DFT results

When Fe2Se3O9 [P63/m, no. 176] is calculated with PBE+U, the conventional cell volume is 430.6 Å³ and the number of atoms in the cell is 28.

We ran DFT (r2SCAN) on Cu2CdSiSe2Te2 [C2, no. 5] and found that its conventional cell volume is 401.6 Å³ and its number of atoms in the cell is 16.

We ran DFT (r2SCAN) on RbNbO3 [R3m, no. 160] and found that its conventional cell volume (hexagonal axes, 15 atoms) is 205.8 Å³ and its volume per atom is 13.72 Å³.

When CrMo2Pt6Zn3 [Cmmm, no. 65] is calculated with DFT (r2SCAN) (remark: not the ground state), the conventional cell volume is 351.1 Å³ and the number of atoms in the cell is 24.

When Hf2ZrSe3Te3 [P3m1, no. 156] is calculated with r2SCAN+rVV10, the conventional cell volume is 252.1 Å³ and the number of atoms in the cell is 9.

We ran hybrid DFT (HSE06) on Lu2TeO6 [Aea2, no. 41] and found that its conventional cell volume is 455.4 Å³ and its number of atoms in the cell is 36.

We ran PET-MAD-S 1.6 (machine-learned potential) on GaAlN2 [R-3m, no. 166] and found that its conventional cell volume (hexagonal axes) is 211.2 Å³ and its number of formula units Z is 6.

We ran PET-OMat-S (machine-learned potential) on AgIn4AuSn4 [C2, no. 5] and found that its conventional cell volume (Z = 2) is 522.0 Å³ and its volume per atom is 26.10 Å³.

When CuAuIn4 [P4/mmm] is calculated with DFT (PBEsol), the conventional cell volume is 131.0 Å³, the number of formula units Z is 1 and the volume per atom is 21.83 Å³.

When B2PSb [R3m, no. 160] is calculated with DFT (r2SCAN), the conventional cell volume (hexagonal axes) is 178.0 Å³, the number of atoms in the cell is 12 and the volume per atom is 14.83 Å³.

When TlAsS4 [Pnc2, no. 30] is calculated with rev-vdW-DF2, the conventional cell volume (Z = 2) is 273.8 Å³ and the volume per atom is 22.82 Å³.

When Hf2NbN3 [Immm, no. 71] is calculated with PET-OMat-S (machine-learned potential), the conventional cell volume is 137.6 Å³ and the number of formula units Z is 2.

When Sc3As2S [P-3m1, no. 164] is calculated with TM, the conventional cell volume is 115.9 Å³ and the number of atoms in the cell is 6.

When Sr2HfTiO6 [P4/mmm, no. 123] is calculated with PET-OMat-S (machine-learned potential), the conventional cell volume is 132.7 Å³ and the number of formula units Z is 1.

When Zr3(CN2)N3 [Pmmm] is calculated with DFT (r2SCAN), the conventional cell volume is 128.6 Å³ and the number of atoms in the cell is 9.

When rock salt KF is calculated with PET-OMAD-S (machine-learned potential), the conventional cell volume (Z = 4) is 149.7 Å³ and the volume per atom is 18.71 Å³.